Computed values

compound; symmetry; theory; result
HfZrNb2Ge2; I4mm; r²SCAN; "unscreened plasma energy of free electrons 4.48 eV; least unscreened plasma energy over polarisations 3.71 eV; lowest plasmon 18.55 eV; sunlight absorbed by an opaque piece 43 %; daylight through a 10 nm film 20 %; width of hyperbolic range 0.00 eV"
ScNi4Si; Cmmm; r²SCAN; "unscreened plasma energy of free electrons 4.54 eV; least unscreened plasma energy over polarisations 4.12 eV; lowest plasmon 16.27 eV; plasmonic quality −ε1/ε2 at 633 nm 0.40; sunlight absorbed by an opaque piece 35 %; daylight through a 10 nm film 28 %"
Ta3W5; P4/mmm; r²SCAN; "unscreened plasma energy of free electrons 6.55 eV; least unscreened plasma energy over polarisations 5.51 eV; plasmonic quality −ε1/ε2 at 633 nm 0.02; sunlight absorbed by an opaque piece 38 %; daylight through a 10 nm film 20 %; width of hyperbolic range 0.00 eV"
Ba2Pd4Ga3Si; P-4m2; r²SCAN; "unscreened plasma energy of free electrons 4.21 eV; least unscreened plasma energy over polarisations 2.48 eV; lowest plasmon 11.35 eV; plasmonic quality −ε1/ε2 at 633 nm 0.93; sunlight absorbed by an opaque piece 33 %; daylight through a 10 nm film 38 %"
Zr2Ni; Pnma; r²SCAN; "unscreened plasma energy of free electrons 2.46 eV; least unscreened plasma energy over polarisations 2.28 eV; lowest plasmon 15.11 eV; sunlight absorbed by an opaque piece 44 %; daylight through a 10 nm film 23 %; width of hyperbolic range 0.00 eV"
ScPd4Cu; Cmmm; r²SCAN; "unscreened plasma energy of free electrons 4.54 eV; least unscreened plasma energy over polarisations 4.15 eV; lowest plasmon 8.59 eV; sunlight absorbed by an opaque piece 41 %; daylight through a 10 nm film 19 %; width of hyperbolic range 0.00 eV"
BiSn4Se5; I4; r2SCAN+rVV10; "unscreened plasma energy of free electrons 3.17 eV; least unscreened plasma energy over polarisations 2.43 eV; lowest plasmon 15.88 eV; sunlight absorbed by an opaque piece 42 %; daylight through a 10 nm film 11 %; width of hyperbolic range 0.00 eV"
BaPdZn2Ga; Imm2; r²SCAN; "unscreened plasma energy of free electrons 4.86 eV; least unscreened plasma energy over polarisations 4.13 eV; lowest plasmon 10.64 eV; plasmonic quality −ε1/ε2 at 633 nm 0.75; sunlight absorbed by an opaque piece 35 %; daylight through a 10 nm film 35 %"